Calculated properties

## tetragonal MgRh2AgB [P4/mmm]
PBEsol+DMFT results
long-time d-shell moment in the paramagnet (maximum over sites): 0.011 μB
max. instantaneous d moment: 1.125 μB
quasiparticle mass enhancement: 1.082

## trigonal Ti2W3CN4 [P3m1]
PBEsol+DMFT results
long-time d-shell moment in the paramagnet (maximum over sites): 0.188 μB
max. instantaneous d moment: 1.437 μB
quasiparticle mass enhancement: 1.132

## Au2CrO2 [P-3m1], +0.5% biaxial strain in the (0001) plane
PBEsol+DMFT results
long-time d-shell moment in the paramagnet (maximum over sites): 2.844 μB
max. instantaneous d moment: 3.016 μB

## rhombohedral IrCo4Al2 [R3m]
PBEsol+DMFT results
long-time d-shell moment in the paramagnet (maximum over sites): 0.891 μB
max. instantaneous d moment: 1.640 μB
quasiparticle mass enhancement: 1.990

## RhPt [R-3m]
PBEsol+DMFT results
long-time d-shell moment in the paramagnet (maximum over sites): 0.196 μB
max. instantaneous d moment: 1.302 μB
quasiparticle mass enhancement: 1.150

## spinel ZnRh2O4
PBEsol+DMFT results
long-time d-shell moment in the paramagnet (maximum over sites): 0.032 μB
max. instantaneous d moment: 0.975 μB

## tetragonal Mn4Co5 [I4/mmm], +2.4% axial strain in the [100] direction
PBEsol+DMFT results
long-time d-shell moment in the paramagnet (maximum over sites): 3.442 μB
max. instantaneous d moment: 3.626 μB

## L12 VPt3, at 1.5 gigapascals
PBEsol+DMFT results
long-time d-shell moment in the paramagnet (maximum over sites): 1.286 μB
max. instantaneous d moment: 2.184 μB
quasiparticle mass enhancement: 2.013